Computed values

When BaRh₂B₂ in #139 is calculated with MACE-MPA-0 (machine-learned potential), the volume of the unit cell is 180.7 Å³ and the number of formula units Z is 2.